Computed values

HfFeSr2O6 (#225) was studied in r²SCAN+U, where its reflectivity for light of wavelength 450 nm equals 11 %, its reflectivity for light of wavelength 550 nm equals 6 %, its reflectivity for light of wavelength 633 nm equals 6 % and its reflectivity for light of wavelength 650 nm equals 6 %.
NiTmGe (#62) was studied in r²SCAN, where its NN Ni–Ge separation equals 2.41 Å and its NN Tm–Ni separation equals 2.86 Å.